## Mg4Ac4Ge4IBr3 [Pm]
rev-vdW-DF2 results
unit-cell volume: 503.2 Å³
number of atoms in the cell: 16

## Lu-Au compound LuAu4 [I4/mmm]
r²SCAN results
unit-cell volume: 198.2 Å³
number of atoms in the cell: 10

## hafnium tin oxide HfSnO4 [I41md]
MACE-MPA-0 (machine-learned potential) results
unit-cell volume (24 atoms): 305.2 Å³

## C28H36N12 [P-1]
r2SCAN+rVV10 results
unit-cell volume (Z = 1): 668.8 Å³

## SrCu [R-3m]
vdW-DF3-opt2 results
unit-cell volume (hexagonal axes): 357.6 Å³
number of atoms in the cell: 12

## potassium magnesium antimonide KMg4Sb3 [R-3m]
HSE06 results
unit-cell volume (hexagonal axes): 733.0 Å³
number of formula units Z: 3

## 21R-carborundum
PET-MAD-S 1.6+D3(BJ) (machine-learned potential) results
unit-cell volume (hexagonal axes): 430.1 Å³
number of formula units Z: 21

## 1T-hafnium(IV) sulfide [P-3m1]
PET-MAD-S 1.6+D3(BJ) (machine-learned potential) results
unit-cell volume (3 atoms): 67.09 Å³

## terbium aluminum germanide Tb2Al3Ge4 [Cmce]
PBEsol results
unit-cell volume: 679.3 Å³
number of atoms in the cell: 36

## Mg-Pd-Zn compound Mg2Pd5Zn5 [C2/m]
r²SCAN results
unit-cell volume: 354.5 Å³
number of atoms in the cell: 24

## barium lanthanum oxide Ba3LaO4 [C2/m]
r²SCAN results
unit-cell volume: 319.0 Å³
number of formula units Z: 2
volume per atom: 19.94 Å³

## PbCd2SSe2 [P-3m1]
AM05 results
unit-cell volume: 140.7 Å³
number of formula units Z: 1
volume per atom: 23.46 Å³